Computed values

Au2HgSiSSe3 [Cm]
functional: HSE
cell volume: 420.3 Å³
number of formula units Z: 2

MnAu6Zn2 [C2/m]
functional: r²SCAN
cell volume: 303.1 Å³
number of atoms in the cell: 18
volume per atom: 16.84 Å³

Cu15BeB16PSe31 [P1]
functional: r2SCANh
cell volume (Z = 1): 1069 Å³

Na6PbI8 [Fm-3m]
functional: r2SCAN+rVV10
cell volume (60 atoms): 2096 Å³

TaMo2ReS8 [P2/m]
functional: rev-vdW-DF2
cell volume (12 atoms): 213.8 Å³
volume per atom: 17.82 Å³

B2AsN [P-4m2]
functional: DFT-LDA
cell volume (4 atoms): 36.76 Å³
volume per atom: 9.190 Å³

BiTaSe4 [I41/amd]
functional: GGA-PBE
cell volume: 1478 Å³
number of formula units Z: 4
volume per atom: 61.57 Å³

Ag2ZnCl4 [I-4]
functional: r²SCAN
cell volume (14 atoms): 357.9 Å³
volume per atom: 25.56 Å³

ZrW2N3 [I4/mmm]
functional: r²SCAN
cell volume (12 atoms): 128.7 Å³
volume per atom: 10.72 Å³

ordered Sn0.5Ge0.25Si0.25O2 [I-4]
functional: rigid-ion Morse (force field)
cell volume: 251.8 Å³
number of atoms in the cell: 24

BaCu2Si [C2/m]
functional: HSE
cell volume (Z = 2): 173.4 Å³

cuprite Cu2O
functional: PET-MAD-S 1.6 (machine-learned potential)
cell volume: 76.32 Å³
number of formula units Z: 2
volume per atom: 12.72 Å³